Calculated properties

When tetragonal Au2 Zr1 (I4/mmm) is calculated with r2SCAN, the Zr spin moment is 0.22 μ_B.